Computed values

tin silicide SnSi5 (#119), +1.5% biaxial strain in the (001) plane
functional: GFN1-xTB (tight binding)
volume: 24 Å³ per atom

lithium platinum hydride Li4PtH6 (#12)
functional: r²SCAN
formation energy: -0.4 eV per atom

HoZnPO (R-3m)
functional: GGA-PBE
remark: 4f levels left out
calculated least direct gap: 1.26 eV

aluminum indium nitride Al2InN3 (#164)
functional: r2SCAN0
calculated smallest direct gap: 5.427 eV